DFT results

Within r²SCAN, Cs2Hg3Sn2S8 (P-1) is found to have a ΔHf of -0.68 eV/atom.